When CaAu2P [Cm] is calculated with DFT (r2SCAN), the cell volume (Z = 2) is 173.8 Å³.
We ran spline MEAM (force field) on R8 Si [R-3] (remark: doubtful: this method may have relaxed the cell to another structure than the given one) and found that its cell volume (hexagonal axes) is 408.7 Å³ and its number of atoms in the cell is 24.
When AgGaTeS [I2_12_12_1] is calculated with DFT (LDA), the unit cell volume is 391.1 Å³ and the number of formula units Z is 4.
When Cd2ZnSeTe2 [I-4m2] is calculated with PBEsol+D3, the unit cell volume is 347.5 Å³ and the number of formula units Z is 2.
When Rb5Ag42 [Cmmm] is calculated with r2SCAN+rVV10, the volume of the conventional unit cell (Z = 2) is 2333 Å³ and the volume per atom is 24.82 Å³.
We ran DFT (r2SCAN) on TlCuSe [P6_3/mmc] and found that its unit cell volume is 143.3 Å³ and its number of atoms in the cell is 6.
When FeCoPt2 [F-43m] is calculated with DFT (PBE), the cell volume V is 226.5 Å³ and the number of formula units Z is 4.
We ran DFT (PBEsol) on AgHfS2 [R3m] and found that its volume of the unit cell (hexagonal axes, 12 atoms) is 221.5 Å³.
When Cu2AgAl [Fm-3m] is calculated with DFT (PBE), the volume of the conventional unit cell is 226.5 Å³ and the number of formula units Z is 4.
We ran DFT (r2SCAN) on Mn2RhAg [P4/mmm] and found that its cell volume (4 atoms) is 60.40 Å³.
When CoNiB [Fmmm] is calculated with DFT (PBE), the conventional cell volume is 208.5 Å³ and the number of atoms in the cell is 24.
We ran DFT (r2SCAN) on VFeP [Pnma] and found that its volume of the unit cell is 135.1 Å³ and its number of atoms in the cell is 12.
We ran DFT (PBEsol) on Fe2CoMn2Ni [P4mm] (remark: doubtful) and found that its conventional cell volume (6 atoms) is 61.96 Å³.
We ran LAK on In3PAs2 [I-4m2] and found that its cell volume (12 atoms) is 346.2 Å³.
When Ta2W [I4/mmm] is calculated with DFT (r2SCAN), the volume of the conventional unit cell (6 atoms) is 103.4 Å³.
When NbRh2Zn [I4/mmm] is calculated with PET-OMAD-S (machine-learned potential), the cell volume V is 114.5 Å³, the number of formula units Z is 2 and the volume per atom is 14.32 Å³.